{"formula": "zirconium oxide", "sg": "R-3m", "xc": "rev-vdW-DF2", "unit cell volume (hexagonal axes, Z = 6) [Å³]": 229.6}
{"formula": "3.65 Å phase (MgSi(OH)6)", "sg": "P2_1", "xc": "r2SCAN", "unit cell volume [Å³]": 192.6, "number of formula units Z": 2}
{"formula": "TlPb3O3F", "sg": "Pm", "xc": "r2SCAN+rVV10", "unit cell volume (8 atoms) [Å³]": 157.6}
{"formula": "Cd2SeTe", "sg": "P4/nmm", "xc": "rev-vdW-DF2", "unit cell volume (8 atoms) [Å³]": 203.9}
{"formula": "Mg2SSe", "sg": "P-4m2", "xc": "CHGNet 0.3.0 (machine-learned potential)", "unit cell volume [Å³]": 100.5, "number of formula units Z": 1}
{"formula": "AgAl5S8", "sg": "R-3m", "xc": "r2SCAN", "unit cell volume (hexagonal axes) [Å³]": 778.7, "number of atoms in the cell": 42}
{"formula": "Ba3Co2O6", "sg": "I4/mmm", "xc": "PBEsol", "unit cell volume [Å³]": 322.3, "number of formula units Z": 2}
{"formula": "Ta3CoB3", "sg": "Cmcm", "xc": "r2SCAN", "unit cell volume [Å³]": 308.6, "number of formula units Z": 4, "volume per atom [Å³]": 11.02}
{"formula": "Pd3Tl3Bi4", "sg": "I-43d", "xc": "r2SCAN+rVV10", "unit cell volume [Å³]": 1002, "number of atoms in the cell": 40}
{"formula": "Sc2S", "sg": "P-3m1", "xc": "AM05", "unit cell volume [Å³]": 60.34, "number of formula units Z": 1}
{"formula": "stannous chlorofluoride", "sg": "Pnma", "xc": "HSE06+D3", "unit cell volume (12 atoms) [Å³]": 263.9}
{"formula": "TaNbC2", "sg": "P4/mmm", "xc": "AM05", "unit cell volume [Å³]": 43.71, "number of atoms in the cell": 4}
{"formula": "HfSnO4", "sg": "Cmmm", "xc": "SevenNet-l3i5 (machine-learned potential)", "unit cell volume (12 atoms) [Å³]": 152.5}
{"formula": "RuCo2NiSi4", "sg": "R-3m", "xc": "PBE", "unit cell volume (hexagonal axes, Z = 3) [Å³]": 274.3}
{"formula": "Mg2ZnBi2", "sg": "P3m1", "xc": "PET-MAD-S 1.6 (machine-learned potential)", "unit cell volume (Z = 1) [Å³]": 132.6, "volume per atom [Å³]": 26.51}
{"formula": "ThCuPSe", "sg": "P3m1", "xc": "r2SCAN", "unit cell volume [Å³]": 93.24, "number of formula units Z": 1}
{"formula": "Sr2TiZrO6", "sg": "P4/mmm", "xc": "rigid-ion Morse (force field)", "unit cell volume [Å³]": 133.2, "number of formula units Z": 1}
{"formula": "Zn2Ge2P3Sb", "sg": "C2", "xc": "HISS+SOC", "unit cell volume [Å³]": 345.6, "number of atoms in the cell": 16}
{"formula": "Li4Be3(PO4)3I", "sg": "P-43n", "xc": "r2SCAN", "unit cell volume [Å³]": 541.9, "number of formula units Z": 2}
{"formula": "SnRu2Se4", "sg": "P1", "xc": "r2SCAN+rVV10", "unit cell volume [Å³]": 1495, "number of atoms in the cell": 77}
{"formula": "BaAl4Se7", "sg": "Pc", "xc": "HSE06", "unit cell volume [Å³]": 647.5, "number of formula units Z": 2, "volume per atom [Å³]": 26.98}
{"formula": "MnNiAg2", "sg": "P4/mmm", "xc": "PBE", "unit cell volume [Å³]": 61.57, "number of formula units Z": 1}
{"formula": "VW3CN3", "sg": "P3m1", "xc": "SevenNet-l3i5 (machine-learned potential)", "unit cell volume (Z = 1) [Å³]": 80.89}
{"formula": "Sr2Cu3Co2N3", "sg": "P4/nmm", "xc": "r2SCAN", "unit cell volume (20 atoms) [Å³]": 296.4}